Calculated properties

When Ta2FePtSn2 [I-42d] is calculated with GW (G₀W₀@r2SCAN), the renormalisation factor Z at the valence-band maximum is 0.71 and the Z_CBM is 0.76.